MACE-MPA-0 (machine-learned potential) run on trigonal Pt2AgCuAl6 [P3m1] finished: unit cell volume (Z = 1) = 162.7 Å³, volume per atom = 16.27 Å³
WC run on tetragonal Na2CdSiSe4 [I-42m] finished: unit cell volume = 444.1 Å³, number of atoms in the cell = 16